Calculated properties

rev-vdW-DF2 predicts that SnY₄S₇ (space group P3̄m1, #164) has a volume of the conventional unit cell of 301.5 Å³ and a number of atoms in the cell of 12. r2SCAN meta-GGA predicts that Sb₄Si₃O₁₂ (space group C2, #5) has a volume of the conventional unit cell of 655.5 Å³, a number of atoms in the cell of 38 and a volume per atom of 17.25 Å³. HSE06+D3(BJ) gives Nb₂Te (space group P4/nmm, #129) a volume of the conventional unit cell of 117.6 Å³, a number of atoms in the cell of 6 and a volume per atom of 19.60 Å³. r2SCAN-L predicts that Ga2SbAs (space group I-42d) has a volume of the conventional unit cell (16 atoms) of 412.1 Å³ and a volume per atom of 25.76 Å³. MACE-MPA-0 (machine-learned potential) predicts that Y₂TeH₄ (space group R3̄m, #166) has a volume of the conventional unit cell (hexagonal axes) of 294.3 Å³, a number of formula units Z of 3 and a volume per atom of 14.02 Å³. r2SCAN+rVV10 predicts that Na₃NdTm₂Te₆ (space group C2/m, #12) has a volume of the conventional unit cell of 747.1 Å³, a number of formula units Z of 2 and a volume per atom of 31.13 Å³. r2SCAN+SOC gives In₂AlGaS₄ (space group I4̄2m, #121) a volume of the conventional unit cell (16 atoms) of 365.7 Å³ and a volume per atom of 22.86 Å³. r2SCAN+rVV10 predicts that ZnSc₂Se₄ (space group Fd3̄m, #227) has a volume of the conventional unit cell (Z = 8) of 1315 Å³. r2SCAN meta-GGA gives Mo₂Ge (space group I4/mcm, #140) a volume of the conventional unit cell (Z = 4) of 183.6 Å³. DFT (PBEsol) predicts that SnGeSi2O8 (space group P2/m) has a volume of the conventional unit cell (12 atoms) of 111.1 Å³. r2SCAN meta-GGA gives Mn3CuSi4 (space group R3) a volume of the conventional unit cell (hexagonal axes, Z = 3) of 277.4 Å³. rSCAN predicts that B1 lanthanum monophosphide has a volume of the conventional unit cell of 223.2 Å³ and a number of formula units Z of 4. GFN1-xTB (tight binding) gives GaPt7 (space group Fm-3m) a volume of the conventional unit cell of 528.1 Å³ and a number of atoms in the cell of 32. HSE06 hybrid DFT gives CaAlSiH (space group P3m1, #156) a volume of the conventional unit cell of 69.68 Å³ and a number of atoms in the cell of 4. DFT (PBEsol) gives Ca2N (space group R-3m) a volume of the conventional unit cell (hexagonal axes, Z = 3) of 208.8 Å³. MACE-MPA-0 (machine-learned potential) predicts that tricalcium divanadate (space group C2/m, #12) has a volume of the conventional unit cell of 355.9 Å³ and a number of formula units Z of 2. DFT (PBE) gives Hf₃ZrO₈ (space group P4̄m2, #115) a volume of the conventional unit cell (12 atoms) of 136.3 Å³ and a volume per atom of 11.36 Å³. DFT (PBEsol) gives AlTiZnGa (space group Pmmm, #47) a volume of the conventional unit cell of 58.74 Å³, a number of formula units Z of 1 and a volume per atom of 14.68 Å³. r2SCAN meta-GGA predicts that La₂FeAlO₆ (space group Fm3̄m, #225) has a volume of the conventional unit cell (Z = 4) of 457.7 Å³ and a volume per atom of 11.44 Å³. PET-OMat-S (machine-learned potential) gives shandite Co₃InSnS₂ a volume of the conventional unit cell (hexagonal axes) of 330.4 Å³, a number of formula units Z of 3 and a volume per atom of 15.73 Å³. DFT (PBEsol) gives V₂Cu (space group Fmmm, #69) a volume of the conventional unit cell of 148.2 Å³, a number of formula units Z of 4 and a volume per atom of 12.35 Å³. BEEF-vdW gives Ag₂HgSiS₃Se (space group Cm, #8) a volume of the conventional unit cell (16 atoms) of 392.2 Å³. r2SCAN meta-GGA gives Rb₃(CN)(N₃)Br (space group P1, #1) a volume of the conventional unit cell of 216.4 Å³ and a number of formula units Z of 1. MACE-MPA-0 (machine-learned potential) gives titanium diantimonide (space group I4/mcm, #140) a volume of the conventional unit cell of 258.1 Å³, a number of formula units Z of 4 and a volume per atom of 21.51 Å³.